Q: What does r²SCAN shifted to the HSE06 gap give for La2ZnPtO6 (R-3)?
A: The n(0) is 2.30, the clamped-ion dielectric permittivity ε(∞) is 5.29, the refractive index at 589 nm is 2.38, the optical birefringence (λ → ∞) is 0.075, the birefringence Δn at 589 nm is 0.081 and the V-number is 22.

Q: What does r²SCAN+rVV10 give for CuMgInTe3 (Cm)?
A: The elastic modulus c44 is 21.7 GPa, the elastic modulus c55 is 19.1 GPa, the elastic modulus c66 is 12.2 GPa, the elastic modulus c15 is -2.4 GPa, the elastic modulus c25 is -5.5 GPa and the elastic modulus c35 is 7.8 GPa.